Calculated properties

WMo2O6 (P42/mnm) by PBEsol+DMFT → electronic heat capacity coefficient γ 11.178 mJ/(mol K²)
Zr2FeZn (P4/mmm) by PBEsol+DMFT → electronic heat capacity coefficient γ 15.932 mJ/(mol K²)